Computed values

According to rev-vdW-DF2, tetragonal Cd1 O2 Sn1 [P4mm, no. 99] has a volumetric mass density of 6.271 g cm⁻³, a mean nearest-neighbour (NN) spacing of 2.224 angstrom, an a-axis lattice constant of 3.975 angstrom, a cell parameter along the c axis of 4.410 angstrom and a ⟨d⟩ from the Cd site to its 4 NNs of 2.235 angstrom.

According to r2SCAN+rVV10, Rb2NaGdCl6 [P4/mnc] has a volumetric mass density of 3.20 g cm⁻³, an energy relative to competing phases of 14 meV atom⁻¹ and a cohesive energy per atom of 3.96 eV/atom.

At the r2SCAN+rVV10 level, chalcopyrite LiInTe2 [I-42d] shows a volumetric mass density of 4.79 g cm⁻³, an energy relative to competing phases of -46 meV atom⁻¹ and a cohesive energy per atom of 3.07 eV/atom. In experiments on it, the density is 4.87 g/cm³ (tetragonal).

At the r2SCAN+U level, monoclinic Fe1 Mn1 Na4 O6 [C2, no. 5] shows a volumetric mass density of 3.92 g cm⁻³.

At the r²SCAN level, Ru2Ir7C [P3m1] shows a volumetric mass density of 19.56 g cm⁻³, an energy relative to competing phases of 125 meV atom⁻¹, a cohesive energy per atom of 6.92 eV/atom and a density of states at the Fermi level of 0.82 per eV per atom.

According to DFT-LDA, orthorhombic NaBF₄ (sodium tetrafluoroborate) [Pmn2₁, no. 31] has a volumetric mass density of 2.78 g cm⁻³. Experimentally, NaBF4 (ferruccite, Cmcm) has a density of 2.4 g/cm³.

According to r2SCAN+U, CoPa2O6 [C2/m] has a volumetric mass density of 9.20 g cm⁻³ and an energy relative to competing phases of -4 meV atom⁻¹.

At the GGA-PBEsol level, cubic antiperovskite K₃BrO shows a volumetric mass density of 2.555 g cm⁻³, a mean nearest-neighbour (NN) spacing of 2.802 angstrom, an a-axis lattice constant of 5.175 angstrom and a ⟨d⟩ from the Br site to its 12 NNs of 3.659 angstrom.

According to r²SCAN, ZrGe2 [Cmcm] has a volumetric mass density of 7.17 g cm⁻³, an energy relative to competing phases of -43 meV atom⁻¹, a cohesive energy per atom of 5.11 eV/atom and a density of states at the Fermi level of 0.26 per eV per atom.

At the GGA-PBE level, cubic HoN (holmium nitride) [Fm3̄m, no. 225] shows a volumetric mass density of 10.25 g cm⁻³ and an energy relative to competing phases of -1322 meV atom⁻¹. In experiments on it, the density is 10.26 g/cm³ (cubic, theoretical).

According to r2SCAN+rVV10, Ba2TiO4 [I4/mmm] has a volumetric mass density of 6.06 g cm⁻³, an energy relative to competing phases of -10 meV atom⁻¹ and a cohesive energy per atom of 6.31 eV/atom. When Ba2TiO4 (P21/c) is measured, the density is 5.3 g/cm³ (pycnometric).

At the optB86b-vdW level, rhombohedral I2 Se1 Te1 [R3m, no. 160] shows a volumetric mass density of 5.75 g cm⁻³ and a density of states at the Fermi level of 0.004 per eV per atom.